According to LAK, rock-salt SrS (space group Fm-3m) has a volume of the unit cell (8 atoms) of 224.3 Å³.